Simulation summary

* LaCd(100)/Cu2CdSnTe4(001) Schottky contact: r²SCAN+rVV10 with HSE06 band edges (remark: this method failed a lab check: a barrier's change between two metals on one substrate) Schottky barrier Φn 0.48 eV, Schottky barrier Φp 0.04 eV